Computed values

Crystal & Symmetry & Theory & Result \\
\hline
Ba4InBi4 & P42/nmc & r²SCAN+rVV10 & DOS at the Fermi level (SOC included) 0.40 per eV per atom \\
CsSc5S8 & C2/m & r²SCAN shifted to the HSE06 gap & refractive index at 589 nm at 20° to the c axis 2.55; index of refraction at 589 nm along a principal axis tilted 34° from a 2.64; refractive index along the b axis at 589 nm 2.71 \\